{"formula": "ZnSr2P2", "sg": "Cmc21", "case": "P-site vacancy, site at 0 0.44 0.8, multiplicity 4, Wyckoff letter a", "xc": "r2SCAN+rVV10 with HSE06 band edges", "remark": "further charges may be stable", "number of unpaired electrons in the +2 charge state": 1, "number of unpaired electrons in the +1 charge state": 0.00, "number of unpaired electrons in the 0 charge state": 1, "number of unpaired electrons in the -1 charge state": 0.00}
{"formula": "ordered GeSe0.5S0.5", "sg": "P21/m", "case": "Ga-for-Ge substitution, Wyckoff position 2e at (0.36, 0.25, 0.88)", "xc": "r2SCAN+rVV10 with HSE06 band edges", "number of unpaired electrons in the +1 charge state": 0.00, "number of unpaired electrons in the 0 charge state": 1, "number of unpaired electrons in the -1 charge state": 0.00}
{"formula": "Sr2PO3N", "sg": "Pnma", "case": "interstitial Sr", "xc": "r2SCAN with HSE06 band edges", "remark": "further charges may be stable", "number of unpaired electrons in the +2 charge state": 0.00, "number of unpaired electrons in the +1 charge state": 1, "number of unpaired electrons in the 0 charge state": 0.00}
{"formula": "yttrium carbodiimide (Y2(CN2)3)", "sg": "C2/m", "case": "N interstitial", "xc": "r2SCAN with HSE06 band edges", "remark": "further charges may be stable", "number of unpaired electrons in the +2 charge state": 1, "number of unpaired electrons in the +1 charge state": 0.00, "number of unpaired electrons in the 0 charge state": 1, "number of unpaired electrons in the -1 charge state": 0.00, "number of unpaired electrons in the -3 charge state": 0.00}
{"formula": "ordered Hg0.5Cd0.5Te", "sg": "P3m1", "case": "Te-on-Hg antisite defect", "xc": "r2SCAN+rVV10 with HSE06 band edges", "remark": "further charges may be stable", "number of unpaired electrons in the +2 charge state": 0.00, "number of unpaired electrons in the +1 charge state": 1, "number of unpaired electrons in the 0 charge state": 0.00}
{"formula": "VBiCa2O6", "sg": "Cmc21", "case": "Bi-on-Ca antisite defect", "xc": "r2SCAN with HSE06 band edges", "number of unpaired electrons in the +1 charge state": 0.00, "number of unpaired electrons in the 0 charge state": 1, "number of unpaired electrons in the -1 charge state": 0.00}
{"formula": "BaSb2O6", "sg": "P-31m", "case": "C on O's site", "xc": "r2SCAN with HSE06 band edges", "remark": "further charges may be stable", "number of unpaired electrons in the +4 charge state": 0.00, "number of unpaired electrons in the +2 charge state": 0.00, "number of unpaired electrons in the 0 charge state": 0.00, "number of unpaired electrons in the -1 charge state": 1, "number of unpaired electrons in the -2 charge state": 0.00}
{"formula": "K4Na2Si6O15", "sg": "C2/c", "case": "Na vacancy", "xc": "r2SCAN with HSE06 band edges", "number of unpaired electrons in the 0 charge state": 1, "number of unpaired electrons in the -1 charge state": 0.00}
{"formula": "Nb2Ca4O9", "sg": "P21/c", "case": "O-site vacancy, Wyckoff position 4e at (0.15, 0.67, 0.6)", "xc": "r2SCAN with HSE06 band edges", "remark": "further charges may be stable; By its imaginary polar vibration the perfect crystal would distort at 0 K, and these numbers are for the undistorted form", "number of unpaired electrons in the +2 charge state": 0.00, "number of unpaired electrons in the +1 charge state": 1}
{"formula": "silicon diselenide (SiSe2)", "sg": "I-42d", "case": "As-for-Si substitution", "xc": "r2SCAN+rVV10 with HSE06 band edges", "remark": "further charges may be stable", "number of unpaired electrons in the +1 charge state": 0.00, "number of unpaired electrons in the 0 charge state": 1, "number of unpaired electrons in the -1 charge state": 0.00, "number of unpaired electrons in the -3 charge state": 0.00}
{"formula": "V2O9Se2", "sg": "P21/c", "case": "Mn-for-vanadium substitution, Wyckoff position 4e at (0.04, 0.17, 0.43)", "xc": "r2SCAN+rVV10 with HSE06 band edges", "remark": "further charges may be stable", "number of unpaired electrons in the +1 charge state": 1, "number of unpaired electrons in the 0 charge state": 2, "number of unpaired electrons in the -1 charge state": 3}
{"formula": "γ-dicalcium silicate", "case": "Li-for-Ca substitution, site at 0 0 0, multiplicity 4, Wyckoff letter a", "xc": "r2SCAN with HSE06 band edges", "remark": "further charges may be stable", "number of unpaired electrons in the 0 charge state": 1, "number of unpaired electrons in the -1 charge state": 0.00}